We ran r²SCAN+rVV10 on Cl6 Cs2 In1 Li1 (R-3m, rhombohedral) and found that its energy above hull is 0.0 meV/atom, its cohesive energy is 3.41 eV/atom and its density is 3.65 g/cm³.
When NiN (F-43m) is calculated with SOGGA, the density of states within about 0.2 eV of the Fermi level is 0.875 states/eV per atom and the mean Fermi velocity is 4.977 10⁵ m/s.
We ran DFT-r2SCAN on Al4 Cu3 Y2 Zn1 (P-4m2, tetragonal) and found that its shear modulus is 46.9 GPa, its Young's modulus is 121 GPa, its Poisson ratio is 0.29, its density is 5.18 g/cm³, its hydrostatic bulk modulus is 97.4 GPa and its universal anisotropy index is 0.34.
We ran RPA@PBEsol on Co1 Ga1 Ir1 Sc1 (F-43m, cubic) (remark: doubtful: it includes the strain energy of another functional's geometry) and found that its formation energy is -0.63 eV/atom.
When magnesium incorporated on the copper sublattice (MgCu) in Cu1 La1 O1 S1 (P4/nmm, tetragonal) (in the growth that favours it most) is calculated with r²SCAN with HSE06 band edges (remark: further charges may be stable), the formation energy with Fermi level in mid gap is 1.93 eV.
We ran DFT-r2SCAN on Ga4 Pd1 Ru2 (I4/mmm, tetragonal) and found that its colour CIELAB (L*) is 71, its colour CIELAB (a*) is 4, its colour CIELAB (b*) is 4 and its colour CIELAB (C*) is 6.
When Cd1 S1 (wurtzite, P63mc) is measured, the band gap is 2.41 eV (300 K). We ran DFT-PBEsol on Cd1 S1 (P3m1, trigonal) and found that its theoretical band gap is 1.02 eV.
When S6 Se2 Sn3 Ti1 (C2/m, monoclinic) is calculated with PET-OMat-S (machine-learned potential), the lowest optical phonon at the zone centre (negative if imaginary) is 22.94 cm⁻¹.
We ran r²SCAN+rVV10 on MgSe (P63/m) and found that its rms displacement along one axis at 0 K (Mg) is 0.062 Å and its rms displacement along one axis at 0 K (Se) is 0.050 Å.
We ran DFT-r2SCAN on Sr2CdO2Br2 (C2/m) and found that its electrons per atom (filled shells, Cd 4d) is 9.9, its band centre from the valence band top (filled shells, Cd 4d) is -6.63 eV, its electrons per atom (filled shells, O 2p) is 5.3, its band centre from the valence band top (filled shells, O 2p) is -0.77 eV, its electrons per atom (filled shells, Br 4p) is 5.7 and its band centre from the valence band top (filled shells, Br 4p) is -1.81 eV.
We ran MACE-MPA-0 (machine-learned potential) on vanadium incorporated on the platinum sublattice in Al3 Pt2 (P-3m1, trigonal) (1 in 18) and found that its substitution energy is 2.85 eV.
We ran DFT-r2SCAN on Ag3 Ba1 Si1 (P4/nmm, tetragonal) and found that its elastic constant (C11) is 77.6 GPa, its elastic constant (C12) is 46.7 GPa, its elastic constant (C13) is 56.8 GPa, its elastic constant (C33) is 84.1 GPa, its elastic constant (C44) is 31.5 GPa and its elastic constant (C66) is 33.5 GPa.
We ran DFT-r2SCAN on As2 La1 Ni1 Ru1 (P4/nmm, tetragonal) (remark: metallic, and in good metals electrons carry most of the heat) and found that its bulk over shear modulus is 2.04, its longitudinal sound speed is 5.18 km/s, its transverse sound speed is 2.82 km/s, its mean sound speed is 3.15 km/s, its Debye temperature is 360 K and its minimum lattice thermal conductivity is 0.89 W/(m K).
When ordered CdSnS₁.₅Se₀.₅ (R3m, rhombohedral) is calculated with optB88-vdW (remark: doubtful: the gap is so narrow that the bands may be inverted), the hole mass (harmonic mean over directions) is 0.328 m_e.
We ran DFT-r2SCAN on Fe2 Nb1 Pd9 (P4/mmm, tetragonal) and found that its nearest neighbours (Fe–Pd) is 2.69 Å, its nearest neighbours (Nb–Pd) is 2.75 Å and its nearest neighbours (Pd–Pd) is 2.75 Å.
When As1 Ba2 Cu1 O1 (P2₁/m, monoclinic) is calculated with r²SCAN+rVV10, the highest phonon frequency is 450 cm-1, the highest longitudinal phonon frequency at gamma is 450 cm-1, the mean phonon frequency is 145 cm-1, the Debye temperature of the mean phonon frequency is 278 K, the widest phonon gap is 102 cm-1 and the zero point energy is 26.9 meV/atom.